Computed values

crystal, symmetry, case, functional, remark, result
Y7Co6Al7, P4/mbm, -, DFT (r2SCAN), -, partial DOS of Y 4d states at EF per eV and Y atom 0.49; partial DOS of Co 3d states at EF per eV and Co atom 0.55; partial DOS of Al 3p states at EF per eV and Al atom 0.22
Pd2P2O7, C2/c, -, DFT (r2SCAN), -, stiffness coefficient c11 181 GPa; stiffness coefficient c12 46.6 GPa; stiffness coefficient c13 48.9 GPa; stiffness coefficient c22 61.7 GPa; stiffness coefficient c23 63.6 GPa; stiffness coefficient c33 91.7 GPa
K2Mg3SiAs4, C222, -, r²SCAN+rVV10, -, E_hull 10 meV per atom; cohesive energy of the solid 3.11 eV atom⁻¹; crystal density 3.12 g cm⁻³
Y3Cu2Au, P-3m1, -, DFT (r2SCAN), -, worst-axis resistivity scaling figure of merit ρ0 × λ 15.4 ×10⁻¹⁶ Ω m²
NaLa2RuO6, P21/c, "Re substituting for Ru, 1/4 substitution", hybrid DFT (HSE06), not the ground state, calculated energy separation between the highest filled and lowest empty states 1.225 eV; total spin moment ms of the cell 7 μ_B; maximum atom-resolved spin moment 1.842 μ_B
Y2MnC2, C2/m, -, DFT (r2SCAN), -, average Bader charge of Y 1.69 e; average Bader charge of Mn 0.42 e; average Bader charge of C -1.91 e
MgHg2Se3, Imm2, -, r²SCAN+rVV10, -, electron mass parallel to the a-axis 0.065 m_e; conduction-band effective mass along b 0.079 m_e; me* along c 0.085 m_e
CaSnF6, Fm-3m, "native F interstitial, growth conditions giving the lowest defect formation energy", r²SCAN with HSE06 band edges, -, ΔHf (EF = E_VBM + Eg/2) 0.71 eV